Calculations on Ga2Al4P3Sb3 (Pmm2) with LDA (remark: doubtful: it includes the strain energy of another functional's geometry) yield a relative energy taking the P-4m2 atomic ordering with 22% unlike-species pairs as zero of 0.346 meV per atom.